Simulation summary

| Formula | Symmetry | Method | Calculated band-gap energy [eV] |
|---|---|---|---|
| Zn3WO6 | Pa-3 | HSE | 4.16 |
| C₄H₁₈B₁₀N₂ | C2/c | r2SCAN+rVV10 | 3.21 |